First-principles data

Compound; Symmetry; Theory; Total magnetic moment per atom [Bohr magnetons per atom]
Li2B4O7; I4_1cd, tetragonal; r2SCAN; 0.00